## AgCuGa2S3Te [Cm]
hybrid DFT (HSE06) results
mean electron effective mass: 0.16 m_e

## scheelite-type INaO4
DFT (r2SCAN) results
electron Frohlich coupling: 3.03
electron polaron binding: 126 meV
electron polaron mass: 1.1 m_e
mean longitudinal polar phonon: 40 meV

## O2Sb(010) surface [Pnna], terminated by a half layer of Sb over O
DFT (r2SCAN) results
tensile surface stress averaged over directions: -0.6 N/m

## C5H5Cs [Pnma]
r²SCAN+rVV10 results
mean Bader charge (Cs): 0.83 e
mean Bader charge (C): -0.17 e
mean Bader charge (H): 0.00 e

## Nb2Rh2GaSb [I-42d]
hybrid DFT (HSE06) results
calculated least direct gap: 0.90 eV
calculated band gap with spin-orbit coupling: 0.90 eV
calculated least direct gap with spin-orbit coupling: 0.90 eV

## D022 VPt3 [I4/mmm], -2% uniaxial strain along [001]
MEAM (force field) results
energy relative to the unstrained cell: 6.663 meV/atom
uniaxial stress, positive in tension: -8.002 GPa

## FeHf5Te3 [Pnma]
hybrid DFT (HSE06) results
calculated band gap: 0.00 eV

## CaIrMnSi2 [I-4m2]
DFT (r2SCAN) results
states at Fermi level with spin-orbit coupling: 0.28 per eV per atom
cohesive energy with spin-orbit coupling: 4.96 eV/atom

## Br2Cs5SbSe4 [Amm2]
r²SCAN+rVV10 results
energy above hull: 75 meV/atom
cohesive energy: 3.04 eV/atom
density: 3.92 g/cm³
formation energy with spin-orbit coupling: -1.334 eV/atom

## BaSr3Au3 [Cmcm]
DFT (r2SCAN) results
states at the Fermi level per eV per atom of its element (Ba 5d): 1.19
states at the Fermi level per eV per atom of its element (Sr 4d): 0.57
states at the Fermi level per eV per atom of its element (Au 5d): 0.023

## AlB2Mn2 MAB phase [Cmmm], (001) biaxial strain, ε = -1.2%
DFT (r2SCAN) results
net magnetic moment: 0.19 μB/atom

## CaLa2O6Zr [R3], at a temperature of 300 K
DFT (r2SCAN) results
frequency below which heat is carried in 100 nm grains (50%): 58 cm-1
frequency below which heat is carried in 100 nm grains (90%): 177 cm-1

## ordered Ba0.25Ca0.75Zn [P4/mmm]
DFT (r2SCAN) results
formation energy: -0.18 eV/atom

## AlF3Mn2O2 [Cc]
r²SCAN+U results
net magnetic moment: 0.00 μB/atom

## Ba2CuF6 [Cmce], at a temperature of 300 K
DFT (r2SCAN) results
cubic forces at classical thermal displacements percent of harmonic: 22
four phonon percent of heat carrying phonons scattering: 27
tunnelling percent of conductivity: 38

## AuCu4Sn [F-43m]
DFT (r2SCAN) results
shear modulus: 32.9 GPa
Young's modulus: 91.1 GPa
Poisson ratio: 0.38
density: 11.1 g/cm³
hydrostatic bulk modulus: 132 GPa
universal anisotropy index: 0.19

## ordered LaP0.5As0.5 [P4/mmm]
DFT (r2SCAN) results
remark: doubtful: so small a gap may close between the k-points
calculated band gap: 0.08 eV

## CoCrO4·H2O [C2/c]
r²SCAN+U results
largest spin moment within a sphere: 2.55 μB
mean spin splitting in the top 1 eV of filled states: 0.098 eV
mean spin splitting in the bottom 1 eV of empty states: 0.078 eV
best other order less best altermagnet: 1.7 meV per magnetic atom

## Sr2YSe3 [P-3m1]
r²SCAN+rVV10 results
absorption of a small sphere in water (400 to 700 nm): 4.7 μm²/μm³
absorption of a small sphere in water (700 to 1350 nm): 27 μm²/μm³

## BaSi2B2O8 [Pnma], holes
r²SCAN+SOC results
remark: The holes are so heavy that they may hop rather than move in bands, which the calculation assumes
Seebeck coefficient at 300 K (doping 1e+18 per cm³): 761 μV/K
Seebeck coefficient at 300 K (doping 1e+19 per cm³): 562 μV/K
Seebeck coefficient at 300 K (doping 1e+20 per cm³): 364 μV/K
Seebeck coefficient at 300 K (doping 1e+21 per cm³): 162 μV/K

## HgI6Np2 [P-31m], Mössbauer signal from 237Np nuclei
r²SCAN+rVV10 results
isomer shift against NpAl2 (Np): 27 mm/s

## Rb3Cd2Br7 [I4/mmm]
r²SCAN+rVV10 results
distance to the next valence band: 0.00 eV

## Br2H2U [C2/m]
r²SCAN+rVV10 results
sizes of spin moments (with spin-orbit coupling, U): 1.52 μB
net spin moment (with spin-orbit coupling): 1.91 μB per formula unit

## ScTeI [Pmmn]
r²SCAN+D4 results
formation energy: -1.44 eV/atom